When Pt2Cu3Au2 [C2/m] is calculated with DFT (r2SCAN), the states at Fermi level with spin-orbit coupling is 0.38 per eV per atom. We ran DFT (r2SCAN) on K2Al(IO3)6 [R-3] and found that its states at Fermi level with spin-orbit coupling is 0.28 per eV per atom. We ran DFT (r2SCAN) on Zr3TcHg2 [P4/mmm] and found that its states at Fermi level with spin-orbit coupling is 0.70 per eV per atom. When CaLa2Pt4Ga3 [P-4m2] is calculated with DFT (r2SCAN), the states at Fermi level with spin-orbit coupling is 0.64 per eV per atom. When TiIrAl5 [P4/mmm] is calculated with DFT (r2SCAN), the states at Fermi level with spin-orbit coupling is 0.41 per eV per atom and the cohesive energy with spin-orbit coupling is 4.74 eV/atom. When HfNbRu2 [Pmma] is calculated with DFT (r2SCAN), the states at Fermi level with spin-orbit coupling is 0.72 per eV per atom and the cohesive energy with spin-orbit coupling is 6.69 eV/atom. We ran r2SCAN+rVV10 on LiAuNpTe3 [Cmcm] and found that its states at Fermi level with spin-orbit coupling is 0.41 per eV per atom. When La3CoSn [Pm-3m] is calculated with DFT (r2SCAN), the states at Fermi level with spin-orbit coupling is 0.67 per eV per atom. When Tb12Re5C15 [P-62m] is calculated with DFT (r2SCAN), the states at Fermi level with spin-orbit coupling is 0.27 per eV per atom. We ran DFT (r2SCAN) on ScZrPt2 [Cmcm] and found that its states at Fermi level with spin-orbit coupling is 0.51 per eV per atom and its cohesive energy with spin-orbit coupling is 6.19 eV/atom. When Ti8InBi2 [C2/m] is calculated with DFT (r2SCAN), the states at Fermi level with spin-orbit coupling is 0.52 per eV per atom. We ran DFT (r2SCAN) on K8Tl11 [R-3c] and found that its states at Fermi level with spin-orbit coupling is 0.46 per eV per atom. We ran DFT (r2SCAN) on Ba2Pt3AgIn4 [P-4m2] and found that its states at Fermi level with spin-orbit coupling is 0.54 per eV per atom. We ran DFT (r2SCAN) on FeRhPt [Cmcm] and found that its states at Fermi level with spin-orbit coupling is 0.63 per eV per atom and its cohesive energy with spin-orbit coupling is 5.20 eV/atom. We ran DFT (r2SCAN) on Pa2CH2 [P-3m1] and found that its states at Fermi level with spin-orbit coupling is 0.53 per eV per atom. When RhPt2Ga2 [P-3m1] is calculated with DFT (r2SCAN), the states at Fermi level with spin-orbit coupling is 0.19 per eV per atom. When CsV2TeO8 [P-3] is calculated with DFT (r2SCAN), the states at Fermi level with spin-orbit coupling is 0.34 per eV per atom. We ran DFT (r2SCAN) on Cu2Au3Zn [Cmmm] and found that its states at Fermi level with spin-orbit coupling is 0.29 per eV per atom. When Zr2PdSb [P2_1/m] is calculated with DFT (r2SCAN), the states at Fermi level with spin-orbit coupling is 0.65 per eV per atom. We ran r2SCAN+rVV10 on YSn3Se6 [P2_1/m] and found that its states at Fermi level with spin-orbit coupling is 0.28 per eV per atom. We ran DFT (r2SCAN) on ScHf2Cu4Ge4 [Immm] and found that its states at Fermi level with spin-orbit coupling is 0.30 per eV per atom. We ran DFT (r2SCAN) on HfTaIr2 [P4/mmm] and found that its states at Fermi level with spin-orbit coupling is 0.67 per eV per atom and its cohesive energy with spin-orbit coupling is 7.35 eV/atom. We ran DFT (r2SCAN) on TiAuIn2 [P4/mmm] and found that its states at Fermi level with spin-orbit coupling is 0.53 per eV per atom. When Hf3TaMn3Fe5 [P3m1] is calculated with DFT (r2SCAN), the states at Fermi level with spin-orbit coupling is 0.51 per eV per atom and the cohesive energy with spin-orbit coupling is 5.01 eV/atom. When Co3RhIr12 [P4/mmm] is calculated with DFT (r2SCAN), the states at Fermi level with spin-orbit coupling is 0.88 per eV per atom and the cohesive energy with spin-orbit coupling is 5.97 eV/atom. When La7GaBi2N2 [I4/mmm] is calculated with r2SCAN+rVV10, the states at Fermi level with spin-orbit coupling is 0.65 per eV per atom. We ran DFT (r2SCAN) on TaNiRh [P6_3/mmc] and found that its states at Fermi level with spin-orbit coupling is 0.33 per eV per atom and its cohesive energy with spin-orbit coupling is 6.22 eV/atom. When In3Sn [Immm] is calculated with DFT (r2SCAN), the states at Fermi level with spin-orbit coupling is 0.45 per eV per atom. We ran DFT (r2SCAN) on Ca4HfNb3N8 [R-3m] and found that its states at Fermi level with spin-orbit coupling is 0.30 per eV per atom and its cohesive energy with spin-orbit coupling is 5.96 eV/atom. We ran DFT (r2SCAN) on La2PtIn3 [P6_3/mmc] and found that its states at Fermi level with spin-orbit coupling is 0.49 per eV per atom. When CaYAuZn [F-43m] is calculated with DFT (r2SCAN), the states at Fermi level with spin-orbit coupling is 0.57 per eV per atom. We ran DFT (r2SCAN) on Gd9Bi5O5 [P4/n] and found that its states at Fermi level with spin-orbit coupling is 0.30 per eV per atom.